DFT results

r2SCAN run on Na2Bi(CO3)(PO4) (P21/m) finished: mean Bader basin volume (Na) = 8.9 Å³, mean Bader basin volume (Bi) = 18.7 Å³, mean Bader basin volume (C) = 3.5 Å³, mean Bader basin volume (P) = 2.9 Å³, mean Bader basin volume (O) = 16.8 Å³
r2SCAN run on TaFeIrGa (F-43m) (remark: metallic, and in good metals electrons carry most of the heat) finished: bulk over shear modulus = 2.79, longitudinal sound speed = 4.80 km/s, transverse sound speed = 2.36 km/s, mean sound speed = 2.65 km/s, Debye temperature = 325 K, minimum lattice thermal conductivity = 0.90 W/(m K)
r2SCAN run on W6AlSi (Pm-3) finished: elastic constant (C11) = 564 GPa, elastic constant (C12) = 142 GPa, elastic constant (C44) = 130 GPa
r2SCAN run on SrMg2Au3 (Cmcm) finished: resistivity times mean free path along worst axis = 19.9 ×10⁻¹⁶ Ω m²